First-principles data

Task: estimate the HSE06+D3 result for cubic Xe (Im-3m) (remark: doubtful).
Answer: harmonic average of the effective mass of holes over crystal directions 2.070 mₑ

Task: estimate the GGA-PBEsol result for Na2ScInI6 (R3).
Answer: harmonic average of the effective mass of holes over crystal directions 1.898 mₑ, GH 5.13 GPa, VRH-averaged elastic modulus E 13.81 GPa, elastic stiffness constant C11 20.51 GPa and elastic stiffness constant C12 11.29 GPa

Q: What does r²SCAN give for BaSr2AlO4F (I4/mcm) (-0.8% biaxial strain in the (110) plane)?
A: The harmonic average of the effective mass of holes over crystal directions is 1.877 mₑ, the elastic strain energy is 1.252 meV atom⁻¹ and the half-trace of the in-plane stress tensor (compression negative) is -1.714 GPa.

Q: What does GGA-PBEsol give for Na2ZnGeSeS3 (Cm) (remark: doubtful)?
A: The harmonic average of the effective mass of holes over crystal directions is 0.996 mₑ.

Task: estimate the LDA result for KMg3CdP3 (Pmm2) (remark: doubtful).
Answer: harmonic average of the effective mass of holes over crystal directions 0.566 mₑ

Q: What does LDA give for monoclinic C2HgN2Se2 (C2/m) (at a pressure of 0.5 GPa)?
A: The harmonic average of the effective mass of holes over crystal directions is 0.647 mₑ.

Q: What does r²SCAN+D3(BJ) give for monoclinic UCa2As2O10 (C2/m) (remark: doubtful)?
A: The harmonic average of the effective mass of holes over crystal directions is 3.319 mₑ.

Task: estimate the BLYP result for orthorhombic ZrIn2MgN4 (Pmm2).
Answer: harmonic average of the effective mass of holes over crystal directions 0.794 mₑ

Task: estimate the GLLB-SC result for orthorhombic B8P6SbAs (Amm2).
Answer: harmonic average of the effective mass of holes over crystal directions 0.282 mₑ

Task: estimate the mBJ result for orthorhombic PbGeSnSSe2 (Amm2) (remark: doubtful: the gap is so narrow that the bands may be inverted).
Answer: harmonic average of the effective mass of holes over crystal directions 0.136 mₑ

Task: estimate the r²SCAN result for GeSiS2Se2 (C2).
Answer: harmonic average of the effective mass of holes over crystal directions 1.205 mₑ, GH 16.89 GPa, VRH-averaged elastic modulus E 41.23 GPa, ν_VRH 0.221 and polycrystalline longitudinal sound velocity 3.651 km/s

Q: What does r²SCAN give for trigonal Al2GaScN4 (P3m1)?
A: The harmonic average of the effective mass of holes over crystal directions is 0.842 mₑ.